Calculated properties

[r2SCAN, against HSE06's band edges] InAl2P3 [Cc], nitrogen interstitial (N_i): defect's donor level, below the conduction-band bottom = 1.71 eV, defect's acceptor level, above the valence-band top = 1.44 eV, defect's deepest level, from the nearer band edge = 0.88 eV
[r²SCAN] NbRu2Au [P4/mmm]: mean Bader charge (Nb) = 1.43 e, mean Bader charge (Ru) = -0.29 e, mean Bader charge (Au) = -0.86 e
[HSE06] RuPS [P21/c], fluorine-on-sulfur substitution (F_S): transition level above valence band (+1/0) = 0.39 eV, transition level below conduction band (+1/0) = 0.85 eV, transition level above valence band (0/-1) = 0.63 eV, transition level below conduction band (0/-1) = 0.60 eV
[r²SCAN] 2H-CuScO2: hole mass (in the ab plane) = 2.4 m_e, hole mass (along c) = 11 m_e
[r2SCAN+rVV10] tetragonal BiOBr(001) on top of monoclinic Y2MoO6(100): work of separation = 0.36 J/m², shortest distance across = 2.86 Å, interface dipole = -0.42 eV
[r2SCAN+rVV10 with HSE06 band edges] AgCuCdSnSe4 [I-4], missing copper atom (V_Cu), at the allowed chemical potentials that minimize its formation energy: formation energy with Fermi level at valence band top (charge 0) = 0.64 eV, formation energy with Fermi level at valence band top (charge -1) = 0.67 eV
[r²SCAN] Sc6SiP2Se3 [C2/m]: bulk modulus = 90 GPa
[r2SCAN shifted to the HSE06 gap] Rb4YPu3O12 [I4/mmm]: computed onset above band gap = 0.40 eV, onset of direct absorption at 10 per μm = 2.59 eV, direct absorption at 589 nm = 0.00 per μm, efficiency of an ideal solar cell 0.5 μm thick by direct absorption = 10.5 %
[r2SCAN+U] NiPtTaO6 [P42nm]: quadrupole coupling size (Ta) = 729 MHz, highest NQR line (Ta) = 142 MHz
[PBEsol] ScZrNb2N4 [R-3m]: volume = 11 Å³/atom
[r²SCAN] Ag2BiAlS4 [Pmn21]: mean Bader charge (Ag) = 0.43 e, mean Bader charge (Bi) = 1.35 e, mean Bader charge (Al) = 2.34 e, mean Bader charge (S) = -1.14 e
[r2SCAN shifted to the HSE06 gap] SrCa3Cu2O6 [Cm]: computed onset above band gap = 0.26 eV, onset of direct absorption at 10 per μm = 3.58 eV, direct absorption at 589 nm = 0.00 per μm, efficiency of an ideal solar cell 0.5 μm thick by direct absorption = 1.3 %
[PBEsol] CsSbH [C2/m]: volume = 32 Å³/atom
[r2SCAN + spin-orbit coupling] Zn2Pt3O8 [C2/m]: undoped Seebeck coefficient (900 K) = -506 μV/K
[r²SCAN] amorphous Ta53Zr47 (remark: a learned potential made the glass; some cells are partly ordered): harmonic heat capacity (500 K) = 0.178 J/(g K), harmonic heat capacity (600 K) = 0.178 J/(g K)
[r²SCAN] CrV2CN2 [Fmmm] (remark: doubtful): density of states within about 0.4 eV of the Fermi level = 0.514 states/eV per atom, largest spin moment on one atom = 1.958 μB
[r2SCAN+rVV10] Li4TlBr5 [P3m1]: energy above hull = 60 meV/atom, cohesive energy = 3.14 eV/atom, density = 3.79 g/cm³, formation energy with spin-orbit coupling = -1.502 eV/atom
[r²SCAN] Pt2MnGa [P4/mmm]: mean Bader charge (Pt) = -0.87 e, mean Bader charge (Mn) = 1.01 e, mean Bader charge (Ga) = 0.73 e
[r²SCAN] CoPd8 [I4/mmm], (301) facet, CoPd8 termination above CoPd8: tensile surface stress averaged over directions = 2.2 N/m
[r²SCAN] NiPt2 [Immm]: mean Bader basin volume (Ni) = 10.0 Å³, mean Bader basin volume (Pt) = 15.9 Å³
[r2SCAN+rVV10] 37.9Al2O3–55.2GeO2–6.9SiO2 glass (mol%) (remark: a learned potential made the glass): harmonic heat capacity (500 K) = 0.783 J/(g K), harmonic heat capacity (600 K) = 0.822 J/(g K)
[r2SCAN+rVV10] HfFe3Ag2As4 [Pm]: largest atomic moment = 2.76 μB, magnetisation = 0.00 T, size of the spin polarisation at Fermi level = 5 %, lead of parallel spins over the best other order = -64 meV per magnetic atom
[r²SCAN] LaY2ScO [P4/mmm]: absorption of a small sphere in water (400 to 700 nm) = 23 μm²/μm³, absorption of a small sphere in water (700 to 1350 nm) = 5.9 μm²/μm³
[r²SCAN] BaSF [C2/m]: distance to the next valence band = 0.22 eV